Simulation summary

HfRu3B (Pm-3m), (1 1 1) face, slab: large / RPBE / adsorption energy of CO by RPBE: -2.24 eV